Calculations on ZrGeO4 in Cmmm with SevenNet-0 (machine-learned potential) yield a unit cell volume of 138.0 Å³ and a number of formula units Z of 2.
With LDA, we obtain for the indium gallium aluminum arsenide In₂GaAlAs₄ in No. 160 a unit cell volume (hexagonal axes) of 605.1 Å³ and a number of formula units Z of 3.